* Se1 Te2 (space group P21/c), temperature: 300, bands: hse06, carriers: holes, doping: 19: strained cells' stresses (r2SCAN) longitudinal modulus, as AMSET was given it 24 GPa